InGa2AlP4 (indium gallium aluminum phosphide) (P-42m) was studied in DFT-PBEsol, where its E_f equals -0.38 eV atom⁻¹. In experiments on TaBO4 (I41/amd), the density is 7.86 g/cm³ (behierite). TaBO4 (I41/amd) was studied in DFT (r2SCAN), where its density equals 8.00 g/cc, its formation energy ΔEcp relative to the most competing phases equals -68 meV/atom and its atomisation energy per atom equals 7.18 eV atom⁻¹.